With DFT-PBE, we obtain for V₂RhPd₂Sn [P-3m1] a unit cell volume (12 atoms) of 189.8 Å³.

With r2SCAN+rVV10, we obtain for B₂NAs [P-6m2] a unit-cell volume (Z = 1) of 54.10 Å³.

With PET-OMat-S (machine-learned potential), we obtain for HfNbCN [P4/mmm] a volume of the unit cell (Z = 1) of 46.75 Å³.

Calculations on MgAuAs [P63mc] with DFT-PBEsol yield a volume of the conventional unit cell of 114.9 Å³ and a number of atoms in the cell of 6.

Calculations on K₄Pb₂S₂TeSe [Pm] with DFT-PBEsol yield a volume of the unit cell of 368.5 Å³ and a number of formula units Z of 1.

Calculations on Ta₂NbC₃ [I4/mmm] with DFT-PBE yield a volume of the conventional unit cell of 134.9 Å³, a number of atoms in the cell of 12 and a volume per atom of 11.24 Å³.

With ADP (force field), we obtain for hcp Zr a volume of the unit cell (2 atoms) of 46.30 Å³ and a volume per atom of 23.15 Å³.

Calculations on BaCaZn2Sn2 [Imm2] with DFT-r2SCAN yield a volume of the conventional unit cell of 689.6 Å³, a number of formula units Z of 4 and a volume per atom of 28.73 Å³.

Calculations on ZnPo [F-43m] with DFT-r2SCAN yield a cell volume V (8 atoms) of 253.0 Å³ and a volume per atom of 31.63 Å³.

Calculations on wurtzite ZnTe [P6₃mc] with DFT-PBE yield a volume of the conventional unit cell of 117.9 Å³ and a number of formula units Z of 2.

Calculations on BaCaTiNbO6 [Pmmm] with DFT-PBE yield a unit cell volume (10 atoms) of 130.0 Å³.

Calculations on CuSbSe₂ [R3m] with DFT (LDA) yield a conventional cell volume (hexagonal axes) of 295.0 Å³ and a number of atoms in the cell of 12.

With DFT-r2SCAN, we obtain for BaSr₂Ca₃As₆ [R32] a unit cell volume (hexagonal axes, Z = 3) of 1070 Å³ and a volume per atom of 29.74 Å³.

With DFT-PBEsol, we obtain for In₂Ga₃AlAs₆ [C222] a volume of the unit cell of 587.3 Å³ and a number of atoms in the cell of 24.

With rVV10, we obtain for HfTiZr2S6Se2 [Cm] a unit cell volume of 551.4 Å³, a number of formula units Z of 2 and a volume per atom of 22.97 Å³.

With MACE-MPA-0 (machine-learned potential), we obtain for Pb4AlRuTa2O12 [I4/mmm] a unit cell volume of 520.8 Å³ and a number of atoms in the cell of 40.

With DFT-PBE, we obtain for rock-salt SrS [Fm-3m] a unit cell volume of 222.9 Å³ and a number of formula units Z of 4.

Calculations on Y₄Ag₃Zn [P4/mmm] with PET-MAD-S 1.6 (machine-learned potential) yield a unit-cell volume of 189.1 Å³ and a number of atoms in the cell of 8.

With r2SCAN+rVV10, we obtain for Pr₇C₃Br₁₀ [P-1] a unit-cell volume of 1167 Å³ and a number of formula units Z of 2.

With DFT-r2SCAN, we obtain for Mg₂Cd₃Se₂Te₃ [Cm] a unit cell volume of 631.6 Å³ and a number of atoms in the cell of 20.

With r2SCAN+rVV10, we obtain for CaAgI3 [C2/m] a volume of the unit cell of 745.0 Å³, a number of atoms in the cell of 20 and a volume per atom of 37.25 Å³.

Calculations on Hf₂Si₃C₅ [I-4m2] with DFT-r2SCAN yield a volume of the conventional unit cell (20 atoms) of 248.6 Å³.

With r2SCAN+U, we obtain for FeHPO₃ [Pnma] a cell volume V (Z = 4) of 237.4 Å³.

Calculations on Hf₂ZrGeO₈ [R3m] with DFT-PBE yield a unit cell volume (hexagonal axes) of 380.6 Å³, a number of formula units Z of 3 and a volume per atom of 10.57 Å³.

Calculations on Pd₂NiSn [Fm-3m] with DFT-HSE06 yield a cell volume (Z = 4) of 239.7 Å³.

Calculations on Ta₃Nb₃AsP₅ [Cm] with DFT-r2SCAN yield a cell volume V (Z = 2) of 386.6 Å³.

Calculations on Cd3ZnTe4 [P3m1] with PW91 yield a volume of the unit cell (8 atoms) of 273.1 Å³ and a volume per atom of 34.13 Å³.

With DFT-r2SCAN, we obtain for ordered Ga₀.₂₅Al₀.₇₅ [Pm-3m] a unit cell volume of 64.36 Å³ and a number of atoms in the cell of 4.

With DFT-r2SCAN, we obtain for R8 Si [R-3] a volume of the conventional unit cell (hexagonal axes, 24 atoms) of 435.3 Å³.

With r2SCAN+rVV10, we obtain for HfWS2Te2 [P-6m2] a volume of the unit cell (Z = 1) of 142.8 Å³.

With PET-OMAD-S (machine-learned potential), we obtain for V3MoN4 [P-6m2] a unit cell volume of 69.92 Å³ and a number of formula units Z of 1.

With EAM (force field), we obtain for Ta4W5 [P-3m1] a volume of the conventional unit cell (Z = 1) of 150.2 Å³.